Simulation summary

Sr7CuIr16O48 (C2, No. 5) was studied in r²SCAN, where its volume of the conventional unit cell equals 2003 Å³ and its number of atoms in the cell equals 144.

Within optPBE-vdW, LaLu5IrTe2 (Amm2, No. 38) is found to have a volume of the conventional unit cell of 481.4 Å³ and a number of atoms in the cell of 18.

Within r2SCAN+rVV10, CsCdI3 (R-3m, No. 166) is found to have a volume of the conventional unit cell (hexagonal axes) of 2503 Å³ and a number of formula units Z of 12.

SrZrP2O8 (P-3m1, No. 164) was studied in BEEF-vdW, where its volume of the conventional unit cell (Z = 1) equals 175.7 Å³ and its volume per atom equals 14.64 Å³.

Nb3VS8 (P-6m2, No. 187) was studied in HSE06+D3(BJ), where its volume of the conventional unit cell (Z = 1) equals 212.5 Å³.

TcPd (P-6m2, No. 187) was studied in r²SCAN, where its volume of the conventional unit cell equals 28.74 Å³ and its number of atoms in the cell equals 2.

Pb3Be2S5 (C2/m, No. 12) was studied in r²SCAN, where its volume of the conventional unit cell equals 452.0 Å³, its number of atoms in the cell equals 20 and its volume per atom equals 22.60 Å³.

CaEu2Al6Ge6 (P-31m, No. 162) was studied in MACE-MPA-0 (machine-learned potential), where its volume of the conventional unit cell (15 atoms) equals 333.7 Å³.

Within LDA, AsSBr (P21/m, No. 11) is found to have a volume of the conventional unit cell of 141.2 Å³ and a number of atoms in the cell of 6.

Within PET-OMat-S (machine-learned potential), FePd3Co3Al (P-4m2, No. 115) is found to have a volume of the conventional unit cell (Z = 1) of 104.5 Å³.

Within LDA, Ba2LuNbO6 (Fm-3m, No. 225) is found to have a volume of the conventional unit cell (40 atoms) of 565.3 Å³.

Within PBEsol, Sc2MgO4 (R3m, No. 160) is found to have a volume of the conventional unit cell (hexagonal axes) of 253.7 Å³ and a number of formula units Z of 3.

HfAu (P4/nmm) was studied in HSE06, where its volume of the conventional unit cell (Z = 2) equals 77.00 Å³.

Within AM05, TiAl3-type Pd3In (I4/mmm) is found to have a volume of the conventional unit cell (Z = 2) of 124.9 Å³.

CsNbTeO6 (Ima2, No. 46) was studied in HSE06, where its volume of the conventional unit cell (36 atoms) equals 549.7 Å³ and its volume per atom equals 15.27 Å³.

PrCuMnBi2 (P4/nmm) was studied in PBE, where its volume of the conventional unit cell equals 246.9 Å³, its number of atoms in the cell equals 10 and its volume per atom equals 24.69 Å³.

Rb2HgZnF6 (Fm-3m, No. 225) was studied in r²SCAN, where its volume of the conventional unit cell equals 641.6 Å³ and its number of formula units Z equals 4.

CdGeSe2 (P4/mmm, No. 123) was studied in vdW-DF2, where its volume of the conventional unit cell (Z = 1) equals 104.6 Å³ and its volume per atom equals 26.14 Å³.

Within r²SCAN, Zn4CrSe5 (Cm, No. 8) is found to have a volume of the conventional unit cell of 461.0 Å³ and a number of atoms in the cell of 20.

TaNbO5 (Pmc21, No. 26) was studied in MACE-MPA-0 (machine-learned potential), where its volume of the conventional unit cell (14 atoms) equals 246.0 Å³.

Within PBEsol+D4, AuInTe2 (Pccm, No. 49) (remark: doubtful: it relaxed to a cell whose proportions differ from the given one's by over 8%) is found to have a volume of the conventional unit cell of 233.3 Å³ and a number of atoms in the cell of 8.

LaLuSe2F2 (Amm2) was studied in PBEsol, where its volume of the conventional unit cell equals 277.7 Å³, its number of formula units Z equals 2 and its volume per atom equals 23.14 Å³.

Within PBEsol, NbMoCu3Al3 (Pmm2, No. 25) is found to have a volume of the conventional unit cell of 112.6 Å³, a number of formula units Z of 1 and a volume per atom of 14.08 Å³.

Within HISS, Ta3Li2 (I4/mmm) is found to have a volume of the conventional unit cell (Z = 2) of 175.1 Å³.

Within r2SCAN+U, SrLaCuFeO5 (P4mm, No. 99) is found to have a volume of the conventional unit cell (9 atoms) of 118.3 Å³ and a volume per atom of 13.14 Å³.

Within r²SCAN, Ga2Sn2Se5 (Pna21, No. 33) is found to have a volume of the conventional unit cell (36 atoms) of 990.7 Å³.

NiTi2 (Fm-3m, No. 225) was studied in EAM (force field), where its volume of the conventional unit cell (Z = 4) equals 214.0 Å³.

H-LaBO3 (P21/m, No. 11) was studied in HSE06+D3, where its volume of the conventional unit cell (Z = 2) equals 124.9 Å³ and its volume per atom equals 12.49 Å³.

LaPd4Ag2 (I4/mmm) was studied in PET-OMAD-S (machine-learned potential), where its volume of the conventional unit cell equals 249.5 Å³ and its number of formula units Z equals 2.

Within rev-vdW-DF2, alpha-NO2 is found to have a volume of the conventional unit cell (Z = 12) of 462.5 Å³ and a volume per atom of 12.85 Å³.

Within r²SCAN, Sc2TaNbO8 (P2, No. 3) is found to have a volume of the conventional unit cell (12 atoms) of 140.5 Å³ and a volume per atom of 11.71 Å³.

NaTaO2S (P4/mmm, No. 123) was studied in PBEsol, where its volume of the conventional unit cell equals 75.90 Å³ and its number of formula units Z equals 1.